First-principles data

[HSE06 + SOC] CaMgGe (Pnma): undoped thermopower S at 300 K with relaxation time inversely proportional to the DOS = 406 uV/K, undoped thermopower S at 600 K with relaxation time inversely proportional to the DOS = 196 uV/K, undoped thermopower S at 900 K with relaxation time inversely proportional to the DOS = 125 uV/K